| compound | space group | functional | result |
|---|---|---|---|
| cubic PdNi2Te4 | Fd-3m, #227 | r2SCAN | cell volume V 1287 Å³; number of formula units Z 8 |
| tetragonal BiTi2 | I4/mmm, #139 | r²SCAN+rVV10 | cell volume V (Z = 4) 244.0 Å³ |
| monoclinic Ti3NbO8 | C2/m, #12 | GFN1-xTB (tight binding) | cell volume V (Z = 2) 226.7 Å³; volume per atom 9.444 Å³ |
| monoclinic AuHgS | C2/m, #12 | r2SCAN | cell volume V (Z = 4) 298.9 Å³ |
| TcPdAl2 | P4/mmm | r2SCAN | cell volume V (Z = 1) 55.60 Å³ |
| orthorhombic GaY3O6 | Cmc21, #36 | r2SCAN | cell volume V (Z = 4) 530.0 Å³; volume per atom 13.25 Å³ |
| Zr2Pd4HgAu | Cmmm | PBEsol | cell volume V 266.4 Å³; number of formula units Z 2; volume per atom 16.65 Å³ |
| C11b Pd2Hf | - | r2SCAN | cell volume V 100.7 Å³; number of formula units Z 2 |
| hexagonal tungsten mononitride | P63/mmc, #194 | PBEsol | cell volume V 80.16 Å³; number of formula units Z 4 |
| monoclinic Ga3ZnY3 | C2/m, #12 | r2SCAN | cell volume V 618.0 Å³; number of atoms in the cell 28; volume per atom 22.07 Å³ |
| TiP-type zirconium monoarsenide | - | PBEsol | cell volume V 159.3 Å³; number of atoms in the cell 8 |
| monoclinic C6H8I2N2Ni | P2/c, #13 | r²SCAN+rVV10 | cell volume V 517.8 Å³; number of atoms in the cell 38 |